[r2SCAN+U] triclinic Cr1 Mo2 O6 V1 (P1): unit-cell volume (20 atoms) = 219.4 Å³, volume per atom = 10.97 Å³
[DFT-PBEsol] hexagonal molybdenum disilicide: unit cell volume (Z = 3) = 119.4 Å³
[optPBE-vdW] tetragonal Cu1 Ni1 Ti4 (P4/mmm): conventional cell volume (6 atoms) = 90.83 Å³, volume per atom = 15.14 Å³
[r2SCAN+rVV10] monoclinic Ba4 N2 Pt1 (P2/m): volume of the unit cell = 205.0 Å³, number of formula units Z = 1, volume per atom = 29.28 Å³
[DFT-r2SCAN] tetragonal Ir2 Ni1 Si1 (I4/mcm): unit cell volume = 206.9 Å³, number of formula units Z = 4, volume per atom = 12.93 Å³
[PET-OMAD-S (machine-learned potential)] orthorhombic Cr1 Si4 W1 (Cmmm): unit cell volume (Z = 2) = 151.3 Å³
[r2SCAN+rVV10] MnCoNiMg (F-43m): unit-cell volume (16 atoms) = 199.4 Å³
[DFT-r2SCAN] tetragonal Ga3 P1 Sb2 (I-4m2): volume of the conventional unit cell = 309.2 Å³, number of formula units Z = 2